Simulation summary

When Na3AsTe4 (No. 217) (temperature: 600) is calculated with PET-MAD, anharmonic (SCPH), on a structure that the potential relaxed and DFT didn't, the vibrational entropy at 600 K from SCPH with a machine-learning potential is 511.2 J/(mol K), the onset temperature of phonon stability (SCPH, ML potential) is 0.0 K and the σ^A (600 K, SCPH, MLIP, no zero-point motion) is 0.45.
We ran r²SCAN+rVV10, harmonic on CsAgSe (No. 194) and found that its max. phonon freq. (r2SCAN) is 186 1/cm, its vib. entropy (298 K, r2SCAN) is 149.4 J/(mol K), its softest unstable phonon frequency calculated with the r2SCAN functional (negative, or 0 if there is none) is 0 1/cm, its square root of the one-axis MSD of silver atoms at 0 K calculated with the r²SCAN functional is 0.0482 angstrom, its average vibrational frequency of Ag (r2SCAN) is 83 1/cm and its mean force constant ⟨F⟩ of silver calculated with r²SCAN including van der Waals interactions is 54 N/m.
When La2Ni15Cu2 (R-3m) is calculated with r2SCAN meta-GGA, the energy above the ground-state hull is 25 meV per atom, the E_coh per atom is 4.62 eV/atom, the density of states at the Fermi level is 1.00 per eV per atom, the unrenormalised electronic heat capacity coefficient is 44.8 mJ/(mol K²) and the mass density is 8.75 g/cm^3.
We ran r2SCAN meta-GGA on Zr2Co3Sn (No. 194) and found that its energy above the ground-state hull is 117 meV per atom, its E_coh per atom is 5.06 eV/atom, its density of states at the Fermi level is 0.51 per eV per atom, its unrenormalised electronic heat capacity coefficient is 7.20 mJ/(mol K²), its mass density is 8.24 g/cm^3 and its formation energy E_f calculated with spin–orbit coupling (SOC) is -0.254 eV/atom.